First-principles data

DFT-r2SCAN predicts that LuAg₃Sc₂S₆ (space group P31m) has a unit cell volume (Z = 1) of 256.7 Å³.
rMS-RPBEl gives Pt₃Zn₂Sn (space group P3̄m1) a unit cell volume (Z = 1) of 92.61 Å³ and a volume per atom of 15.44 Å³.